Li2PdH4 (I4/mmm, #139) / LDA / cell volume 121.5 Å³ / number of atoms in the cell 14
CrV2O4 (P1, #1) / r2SCAN / cell volume (Z = 3) 214.8 Å³
Al2TaNbO8 (P-1, #2) / PBEsol / cell volume 241.0 Å³ / number of formula units Z 2 / volume per atom 10.04 Å³
Mg2ZrNb3N6 (C2/m) / r2SCAN / cell volume (24 atoms) 257.5 Å³ / volume per atom 10.73 Å³
Na2CaMn2GeV2O12 (I41/acd, #142) / r2SCAN / cell volume 1856 Å³ / number of atoms in the cell 160 / volume per atom 11.60 Å³
BeZnCd2SeTe3 (Amm2, #38) / HSE06 / cell volume (16 atoms) 458.0 Å³
Pb4Cd2Se5Te (P-3m1, #164) / HSE06 / cell volume 335.8 Å³ / number of atoms in the cell 12
W5Mo2 (C2/m, #12) / EAM (force field) / cell volume 222.3 Å³ / number of formula units Z 2